Computed values

Zn3S2Se in Imm2 / DFT-PBEsol / cell volume: 242.0 Å³ / number of atoms in the cell: 12 / volume per atom: 20.17 Å³
Ta2Mo4RuIr in Pmmm / DFT (r2SCAN) / cell volume (Z = 1): 126.7 Å³
NbIr in P4/mmm / PBEsol+SOC / cell volume (Z = 1): 31.12 Å³ / volume per atom: 15.56 Å³
chalcopyrite InGaAs2 / hybrid DFT (HSE06) / cell volume: 408.9 Å³ / number of formula units Z: 4